Simulation summary

Task: estimate the DFT-r2SCAN result for PtSr3 (space group Cmcm, No. 63).
Answer: hyperbolic bandwidth 0.00 eV, CIELAB chroma C*ab 20, CIE L* 80, colour coordinate a* -3, colour coordinate b* 20 and smallest principal value of ħω_p 1.75 eV

Task: estimate the DFT-r2SCAN result for Mo3Si4Y2 (space group P21/c, No. 14).
Answer: hyperbolic bandwidth 0.00 eV, CIELAB chroma C*ab 1, CIE L* 75, colour coordinate a* 0.00, colour coordinate b* 1 and smallest principal value of ħω_p 1.48 eV